Simulation summary

Calculations on stannite Cu$_2$CdGeSe$_4$ with GW (G₀W₀@HSE06) yield a quasiparticle weight at the valence band maximum of 0.74 and a spectral weight of the quasiparticle peak at the CBM of 0.78.

Calculations on CuIn$_5$ (I4/mcm) with DFT (r2SCAN) yield a Cu 3d projected DOS at the Fermi level (states/eV per Cu atom) of 0.10, an In 5s projected DOS at the Fermi level (states/eV per In atom) of 0.14 and an In 5p projected DOS at the Fermi level (states/eV per In atom) of 0.28.